r2SCAN+rVV10 gives C₇H₉N₃O₂ in P1̄ a mean C Bader volume of 9.6 Å³, a mean H Bader volume of 4.6 Å³, a mean O Bader volume of 18.6 Å³ and a mean N Bader volume of 13.7 Å³. r²SCAN gives ScTaCo₂Sb₂ in Pmn2₁ a mean Sc Bader volume of 11.0 Å³, a mean Ta Bader volume of 15.5 Å³, a mean Co Bader volume of 15.4 Å³ and a mean Sb Bader volume of 24.7 Å³.